Simulation summary

crystal  symmetry  method  width of the hyperbolic frequency range [eV]  average interband ε₂ between 800 and 2500 nm
monoclinic Ca5Ni4  C2/m  r²SCAN  0.00  27